Computed values

With PBEsol+DMFT, we obtain for Co1 Nb1 Ni4 (space group F4̄3m, No. 216) an electronic specific heat coefficient of 132.30 mJ/(mol K²).
With r2SCAN+rVV10, we obtain for Au1 Cr1 Te4 (space group P2/m, No. 10) a vibrational entropy S_vib at T = 50 K of 43.2 J/(mol K), a vibrational entropy S_vib at T = 100 K of 106.8 J/(mol K), a vibrational entropy S_vib at T = 200 K of 195.6 J/(mol K), a vibrational entropy S_vib at T = 298 K of 252.0 J/(mol K), a vibrational entropy S_vib at T = 600 K of 354.6 J/(mol K) and a vibrational entropy S_vib at T = 1000 K of 430.8 J/(mol K).
With r²SCAN, we obtain for Ti6Pt5Zn (space group C2/m) an energy above the convex hull of 36 meV/atom, a cohesive energy (E_coh) of 5.70 eV per atom, a density of states at the Fermi energy of 0.65 per eV per atom, a bare Sommerfeld coefficient of 18.4 mJ/(mol K²), a volumetric mass density of 11.96 g cm⁻³ and an E_form (SOC) of -0.862 eV per atom.
Calculations on Sc4RhAgAu2 (space group R-3m) with r²SCAN yield an energy above the convex hull of 32 meV/atom, a cohesive energy (E_coh) of 4.66 eV per atom, a density of states at the Fermi energy of 0.70 per eV per atom, a bare Sommerfeld coefficient of 13.28 mJ/(mol K²), a volumetric mass density of 8.67 g cm⁻³ and an E_form (SOC) of -0.771 eV per atom.
Calculations on Zr2Mo (space group Fmmm) with PBEsol+DMFT yield an electronic specific heat coefficient of 12.483 mJ/(mol K²).
Calculations on Au1 N1 Ti3 (space group Pm3̄m, No. 221) with PBEsol+DMFT yield an electronic specific heat coefficient of 19.055 mJ/(mol K²).
With r²SCAN, we obtain for Ir1 Ru2 W1 (space group Cmcm, No. 63) an energy above the convex hull of 0.0 meV/atom, a cohesive energy (E_coh) of 7.16 eV per atom, a density of states at the Fermi energy of 0.65 per eV per atom, a bare Sommerfeld coefficient of 6.12 mJ/(mol K²), a volumetric mass density of 16.96 g cm⁻³ and an E_form (SOC) of -0.237 eV per atom.
Calculations on Ba1 Ca1 Sr2 Te4 (space group P2/m, No. 10) with r2SCAN+rVV10 yield a vibrational entropy S_vib at T = 50 K of 64.0 J/(mol K), a vibrational entropy S_vib at T = 100 K of 161.6 J/(mol K), a vibrational entropy S_vib at T = 200 K of 287.2 J/(mol K), a vibrational entropy S_vib at T = 298 K of 364.0 J/(mol K), a vibrational entropy S_vib at T = 600 K of 502.4 J/(mol K) and a vibrational entropy S_vib at T = 1000 K of 604.0 J/(mol K).
With r²SCAN, we obtain for Al1 Cr2 (space group I4/mmm, No. 139) a vibrational entropy S_vib at T = 50 K of 1.5 J/(mol K), a vibrational entropy S_vib at T = 100 K of 12.0 J/(mol K), a vibrational entropy S_vib at T = 200 K of 42.0 J/(mol K), a vibrational entropy S_vib at T = 298 K of 66.6 J/(mol K), a vibrational entropy S_vib at T = 600 K of 115.2 J/(mol K) and a vibrational entropy S_vib at T = 1000 K of 152.4 J/(mol K).
Calculations on a-Si₃₀.₁B₁₀O₂₉.₄N₃₀.₆ with r2SCAN+rVV10 (remark: a learned potential made the glass) yield a vibrational entropy at 300 K of 1.34 k_B per atom and a zero-point energy per atom of 115 meV/atom.
Calculations on Zr4NSe5 (space group C2/m) with r²SCAN yield an energy above the convex hull of 98 meV/atom, a cohesive energy (E_coh) of 5.59 eV per atom, a density of states at the Fermi energy of 0.31 per eV per atom, a bare Sommerfeld coefficient of 7.3 mJ/(mol K²) and a volumetric mass density of 6.06 g cm⁻³.
With r²SCAN, we obtain for Ir4 La1 Sn6 (space group I4̄2m, No. 121) an energy above the convex hull of 0.0 meV/atom, a cohesive energy (E_coh) of 5.21 eV per atom, a density of states at the Fermi energy of 0.31 per eV per atom, a bare Sommerfeld coefficient of 8.0 mJ/(mol K²), a volumetric mass density of 11.17 g cm⁻³ and an E_form (SOC) of -0.466 eV per atom.
Calculations on Ag4 Au2 Sr1 (space group Cmmm, No. 65) with r²SCAN yield an energy above the convex hull of 39 meV/atom, a cohesive energy (E_coh) of 3.17 eV per atom, a density of states at the Fermi energy of 0.31 per eV per atom, a bare Sommerfeld coefficient of 5.18 mJ/(mol K²), a volumetric mass density of 10.29 g cm⁻³ and an E_form (SOC) of -0.301 eV per atom.
Calculations on Ag3 Ba1 Si1 (space group P4/nmm, No. 129) with r²SCAN yield an energy above the convex hull of 39 meV/atom, a cohesive energy (E_coh) of 3.30 eV per atom, a density of states at the Fermi energy of 0.43 per eV per atom, a bare Sommerfeld coefficient of 5.05 mJ/(mol K²) and a volumetric mass density of 7.01 g cm⁻³.
With r²SCAN, we obtain for Sr2YCu2GaO7 (space group Ima2) a vibrational entropy S_vib at T = 50 K of 21 J/(mol K), a vibrational entropy S_vib at T = 100 K of 79 J/(mol K), a vibrational entropy S_vib at T = 200 K of 202 J/(mol K), a vibrational entropy S_vib at T = 298 K of 300 J/(mol K), a vibrational entropy S_vib at T = 600 K of 503 J/(mol K) and a vibrational entropy S_vib at T = 1000 K of 663 J/(mol K).
With PBEsol+DMFT, we obtain for Fe2 Ge2 Pd1 Pt1 (space group P4mm, No. 99) an electronic specific heat coefficient of 161.16 mJ/(mol K²).
Calculations on B1 Cu2 Se4 Tl1 (space group I4̄, No. 82) with PBEsol yield an average linear thermal expansion coefficient at 300 K of 9.271 ×10⁻⁶ K⁻¹, a Grüneisen coefficient at a temperature of 300 K of 1.096, a Cp (300 K) of 184.16 J/(mol K) and a S_298.15 of 285.60 J/(mol K).
With r²SCAN, we obtain for Cu4 Si4 Y3 (space group Immm, No. 71) an energy above the convex hull of 13 meV/atom, a cohesive energy (E_coh) of 4.91 eV per atom, a density of states at the Fermi energy of 0.20 per eV per atom, a bare Sommerfeld coefficient of 5.2 mJ/(mol K²) and a volumetric mass density of 5.71 g cm⁻³.
With PBEsol+DMFT, we obtain for the (112̄0) face of Mo1 O6 Rb1 Te1 (space group P312, No. 149) (t_film = 5.3 Å) an electronic specific heat coefficient of 8.712 mJ/(mol K²).
With r²SCAN, we obtain for Ni2 Rh1 Sc3 (space group P4/mmm, No. 123) an energy above the convex hull of 6 meV/atom, a cohesive energy (E_coh) of 5.13 eV per atom, a density of states at the Fermi energy of 0.53 per eV per atom, a bare Sommerfeld coefficient of 7.50 mJ/(mol K²) and a volumetric mass density of 6.17 g cm⁻³.
With r2SCAN+U, we obtain for Rb2Cr3MoF12 (space group C2/m) an energy above the convex hull of 64 meV/atom, a density of states at the Fermi energy of 0.05 per eV per atom, a bare Sommerfeld coefficient of 2.2 mJ/(mol K²) and a volumetric mass density of 3.72 g cm⁻³.
Calculations on Ga2 P1 V8 (space group C2/m, No. 12) with r²SCAN yield an energy above the convex hull of 105 meV/atom, a cohesive energy (E_coh) of 4.56 eV per atom, a density of states at the Fermi energy of 0.72 per eV per atom, a bare Sommerfeld coefficient of 18.6 mJ/(mol K²) and a volumetric mass density of 6.59 g cm⁻³.
With r²SCAN, we obtain for Co1 Ir3 (space group P4/mmm, No. 123) an energy above the convex hull of 30 meV/atom, a cohesive energy (E_coh) of 6.49 eV per atom, a density of states at the Fermi energy of 0.84 per eV per atom, a bare Sommerfeld coefficient of 7.88 mJ/(mol K²), a volumetric mass density of 19.65 g cm⁻³ and an E_form (SOC) of 0.024 eV per atom.
With r²SCAN, we obtain for Zr2CP (space group P63/mmc) an energy above the convex hull of 38 meV/atom, a cohesive energy (E_coh) of 6.84 eV per atom, a density of states at the Fermi energy of 0.42 per eV per atom, a bare Sommerfeld coefficient of 3.96 mJ/(mol K²) and a volumetric mass density of 5.91 g cm⁻³.